{"formula": "KHgBe2F8", "sg": "No. 12", "xc": "HSE06 hybrid DFT", "magnitude of the largest Hg magnetic moment within atomic spheres [Bohr magnetons]": 0.35, "magnitude of the largest F magnetic moment within atomic spheres [Bohr magnetons]": 0.17}
{"formula": "La2CCl2", "sg": "No. 164", "xc": "rVV10", "formation energy [eV per atom]": -1.55}
{"formula": "MgCdSe2", "sg": "P3m1", "xc": "r²SCAN and r²SCAN+rVV10", "ordinary index of refraction n_o (E ⊥ c)": 2.271, "refractive index for polarisation parallel to the c-axis": 2.273}
{"formula": "La4As2TeSe", "sg": "P2/m", "xc": "r²SCAN+rVV10", "density of states at the Fermi level with spin-orbit coupling [per eV per atom]": 0.41}
{"formula": "Ba3LaZnWReO12", "sg": "No. 160", "xc": "r2SCAN meta-GGA", "energy above the ground-state hull [meV/atom]": 61, "E_coh [eV per atom]": 5.90, "D_calc [g/cm³]": 7.61, "DFT+SOC formation energy [eV per atom]": -2.678}
{"formula": "CrNiF6", "sg": "R-3", "xc": "HSE06 hybrid DFT", "calculated band gap [eV]": 2.70}
{"formula": "Ca8PtIn2", "sg": "No. 12", "xc": "r2SCAN meta-GGA", "abs. cross section per particle volume (small sphere in water, 400–700 nm) [μm²/μm³]": 32, "abs. cross section per particle volume (small sphere in water, 700–1350 nm) [μm²/μm³]": 6.4}
{"formula": "Co3RhTe8", "sg": "C2/m", "xc": "r²SCAN+rVV10", "modulus of elasticity in shear [GPa]": 24.8, "Young modulus [GPa]": 64.5, "Poisson's ratio": 0.30, "D_calc [g/cm³]": 7.86, "K [GPa]": 48.4, "A^U": 1.7}
{"formula": "TaRu", "sg": "No. 74", "xc": "optB86b-vdW", "D(E) averaged from about 0.2 eV below to about 0.2 eV above E_F [states/eV per atom]": 0.659, "mean carrier speed at the Fermi energy [10⁵ m/s]": 4.086}
{"formula": "AuIn5Te8", "sg": "No. 5", "case": "(100) facet, outermost layer 2 Te (out of InTe2), subsurface In (out of InTe2) and Te, from the bulk band edges", "xc": "r²SCAN+rVV10", "surface ionization potential (IP) [eV]": 5.06}
{"formula": "LiBeSb", "sg": "No. 186", "xc": "r²SCAN+rVV10", "volume [Å³/atom]": 16.8}
{"formula": "BiCuTeO6", "sg": "Pc", "xc": "r2SCAN meta-GGA", "density of states at the Fermi level with spin-orbit coupling [per eV per atom]": 0.09}